{"formula": "C34H32N4O8Zn2", "sg": "P-1", "xc": "r2SCAN+rVV10", "principal EFG component Vzz at the Zn site [×10²¹ V/m²]": 2.93, "η of the EFG at Zn": 0.33, "abs(CQ) for Zn [MHz]": 8.63, "highest-frequency Zn NQR line [MHz]": 2.54}
{"formula": "LaNRu2Si2", "sg": "I4/mmm", "xc": "BEEF-vdW", "average volume per atom [Å³ per atom]": 16}
{"formula": "CuNi2F6", "sg": "P42/mnm", "xc": "r2SCAN+U", "enthalpy of formation [eV atom⁻¹]": -2.2}
{"formula": "Ga_Si at the CoSi2(110)/Si(110) interface", "case": "1.59×10¹⁴/cm²", "xc": "r2SCAN", "remark": "an idealized interface; this method failed its lab check", "dopant-induced shift of the electron Schottky barrier [eV]": 0.11}
{"formula": "Fe7Ge6Hf4", "sg": "Im-3m", "xc": "r2SCAN", "principal EFG component Vzz at the Hf site [×10²¹ V/m²]": 31.9, "η of the EFG at Hf": 0.05, "abs(CQ) for Hf [MHz]": 2600, "highest-frequency Hf NQR line [MHz]": 557, "principal EFG component Vzz at the Ge site [×10²¹ V/m²]": 5.42, "η of the EFG at Ge": 0.16}
{"formula": "Ag3Sb", "sg": "Pmmn", "xc": "HSE06", "computed band gap with SOC [eV]": 0.00, "measured": "Ag3Sb (phase not stated): band gap 0 eV (metallic, no gap)"}
{"formula": "Sr(OH)Br", "sg": "C2/m", "xc": "r2SCAN", "mean Sr Bader volume [Å3]": 18.7, "mean O Bader volume [Å3]": 18.7, "mean H Bader volume [Å3]": 3.2, "mean Br Bader volume [Å3]": 41.7}
{"formula": "Al4InTe7", "sg": "Pmn21", "xc": "r2SCAN+rVV10", "electron effective mass along a [m_e]": 1.4, "effective mass of electrons along the crystallographic b axis [m_e]": 2.4, "electron mass parallel to the c-axis [m_e]": 17}
{"formula": "ordered Zr0.5Ti0.5Se2", "sg": "P2/m", "xc": "r2SCAN+D4", "barrier height for layer gliding [meV/Å²]": 2.31, "barrier height for layer gliding (at the higher-barrier gap where there are two) [meV/Å²]": 2.31}
{"formula": "HfO8Sn3", "sg": "C2/m", "xc": "HSEsol", "computed electronic band gap [eV]": 3.6}
{"formula": "BiIn2MoO8", "sg": "Cmmm", "xc": "r2SCAN", "visible transmittance T_vis at a film thickness of 10 nm [%]": 79, "spectral width of the indefinite-permittivity range [eV]": 0.99, "average interband contribution to Im(ε) in the 800–2500 nm range": 0.08}
{"formula": "CmSeBr", "sg": "P21/c", "xc": "r2SCAN+rVV10", "principal EFG component Vzz at the Se site [×10²¹ V/m²]": -2.46, "η of the EFG at Se": 0.84, "principal EFG component Vzz at the Br site [×10²¹ V/m²]": -11.5, "η of the EFG at Br": 0.77, "abs(CQ) for Br [MHz]": 85.8, "highest-frequency Br NQR line [MHz]": 47.0}
{"formula": "Al7AuLa2", "sg": "P4mm", "case": "Pb_{Al} defect (site 2 of 5), 1 of 28 replaced", "xc": "r2SCAN+SOC", "remark": "doubtful: it includes the strain energy of another functional's geometry", "energy of substitution [eV]": 0.9}
{"formula": "BiF6Fe", "sg": "R-3", "xc": "r2SCAN+U", "elastic stiffness constant C11 [GPa]": 33.0, "elastic stiffness constant C12 [GPa]": -9.0, "elastic stiffness constant C13 [GPa]": 15.9, "elastic stiffness constant C33 [GPa]": 57.4, "elastic stiffness constant C44 [GPa]": 35.1, "elastic stiffness constant C14 [GPa]": -16.2}
{"formula": "RbTl2Al3F12", "sg": "R-3m", "xc": "r2SCAN", "average volume per atom [Å³ per atom]": 15}
{"formula": "Ni2RhSc6", "sg": "Immm", "xc": "r2SCAN", "ε2 at 3 eV excluding the intraband (Drude) term": 13, "ε2 at 5 eV excluding the intraband (Drude) term": 6.8}
{"formula": "Li4SrP2", "sg": "R-3m", "case": "Mg on Li's site, site 6c at 0 0 0.14, in the growth that favours it most", "xc": "r2SCAN with HSE06 band edges", "defect formation energy E^f for a mid-gap Fermi level [eV]": -0.18}
{"formula": "I6KLuRb2", "sg": "Fm-3m", "xc": "r2SCAN+rVV10 shifted to the HSE06 gap", "zero-frequency electronic refractive index": 1.83, "electronic dielectric constant": 3.34, "RI at 589 nm": 1.89, "V-number": 20, "direct optical absorption onset E_onset at 1 μm⁻¹ [eV]": 4.60, "computed absorption onset relative to the band gap [eV]": 0.24}
{"formula": "Cd4TeSe3", "sg": "R3m", "case": "Se on Te's site, in the growth that favours it most", "xc": "r2SCAN+rVV10 with HSE06 band edges", "remark": "Its formation energy is below zero at every Fermi level, so either the crystal takes up this defect in bulk, or a competing phase that would limit it isn't listed", "defect formation energy E^f for a mid-gap Fermi level [eV]": -0.13}
{"formula": "BaSiSr", "sg": "P4/nmm", "xc": "r2SCAN", "energy above hull (E_hull) [meV per atom]": 37, "E_coh [eV atom⁻¹]": 3.27, "theoretical density [g/cm^3]": 3.76}
{"formula": "CaZnOSe", "sg": "P63mc", "case": "holes", "xc": "HSE06+SOC", "S (600 K, doping 1e+18 cm⁻³) [μV K⁻¹]": 557, "S (600 K, doping 1e+19 cm⁻³) [μV K⁻¹]": 362, "S (600 K, doping 1e+20 cm⁻³) [μV K⁻¹]": 186, "S (600 K, doping 1e+21 cm⁻³) [μV K⁻¹]": 82}
{"formula": "Bi2Pd9Y", "sg": "P4/mmm", "xc": "r2SCAN", "density of states at the Fermi level with spin-orbit coupling [per eV per atom]": 0.45}
{"formula": "AgCaYZn", "sg": "P4mm", "xc": "r2SCAN", "K0 [GPa]": 50}
{"formula": "Heusler Co2FeGe", "sg": "Fm-3m", "xc": "vdW-DF2", "net magnetic moment μ [μ_B/atom]": 1.4, "measured": "saturation moment per atom 1.39 μB (at 4.2 or 5 K)"}